Calculated properties

Q: What does r2SCAN give for ordered In<sub>0.75</sub>Ga<sub>0.25</sub>P (P-43m)?
A: The average In Bader charge is 0.96 e, the average Ga Bader charge is 0.93 e and the average P Bader charge is -0.95 e.

Q: What does r2SCAN give for α-Cr<sub>5</sub>Al<sub>8</sub>?
A: The average Cr Bader charge is -0.27 e and the average Al Bader charge is 0.17 e.

Q: What does r2SCAN give for La<sub>5</sub>As<sub>2</sub>O<sub>10</sub>Cl (C2/m)?
A: The average La Bader charge is 2.17 e, the average As Bader charge is 1.71 e, the average O Bader charge is -1.34 e and the average Cl Bader charge is -0.82 e.

Q: What does r2SCAN give for Y<sub>2</sub>Mg<sub>17</sub>Ru<sub>4</sub> (I-42m)?
A: The average Y Bader charge is 1.22 e, the average Mg Bader charge is 1.18 e and the average Ru Bader charge is -5.60 e.

Q: What does r2SCAN give for Ra3Ir2H12 (P-3m1)?
A: The average Ra Bader charge is 1.55 e, the average Ir Bader charge is 0.04 e and the average H Bader charge is -0.39 e.

Task: estimate the r2SCAN result for Ca2MgCu3As4 (P-4m2).
Answer: average Ca Bader charge 1.45 e, average Mg Bader charge 1.61 e, average Cu Bader charge 0.00 e and average As Bader charge -1.13 e

Task: estimate the r2SCAN result for LaYMg (I4mm).
Answer: average La Bader charge 0.34 e, average Y Bader charge 0.50 e and average Mg Bader charge -0.75 e

Q: What does r²SCAN+U give for DyFe3(BO3)4 (#152)?
A: The average Dy Bader charge is 2.29 e, the average Fe Bader charge is 2.02 e, the average B Bader charge is 2.42 e and the average O Bader charge is -1.50 e.

Task: estimate the r2SCAN result for Y<sub>5</sub>Si<sub>3</sub>N<sub>9</sub> (Cmce).
Answer: average Y Bader charge 2.06 e, average Si Bader charge 3.18 e and average N Bader charge -2.20 e

Q: What does r²SCAN+rVV10 give for CaSb2F8 (C2/m)?
A: The average Ca Bader charge is 1.71 e, the average Sb Bader charge is 2.25 e and the average F Bader charge is -0.78 e.

Task: estimate the r2SCAN result for La5IrGe2 (Pnma).
Answer: average La Bader charge 1.21 e, average Ir Bader charge -2.23 e and average Ge Bader charge -1.92 e

Q: What does r²SCAN+U give for SrCuV<sub>2</sub>O<sub>7</sub> (Pnma)?
A: The average Sr Bader charge is 1.69 e, the average Cu Bader charge is 1.31 e, the average V Bader charge is 2.27 e and the average O Bader charge is -1.08 e.